First-principles data

## magnesium hydroxide (Mg(OH)$_{2}$) (space group Pmn2$_{1}$)
r2SCAN+D3 results
volume of the unit cell: 75.40 Å³
number of atoms in the cell: 10

## MnAs2O4 (space group P42/mbc)
r2SCAN+U results
unit cell volume: 425.0 Å³
number of atoms in the cell: 28

## Al$_{2}$B$_{2}$N$_{3}$As (space group Pmm2)
rVV10 results
unit-cell volume: 114.8 Å³
number of atoms in the cell: 8
volume per atom: 14.35 Å³

## Al$_{4}$SbAs$_{3}$ (space group P-43m)
PET-OMat-S (machine-learned potential) results
cell volume V: 201.2 Å³
number of atoms in the cell: 8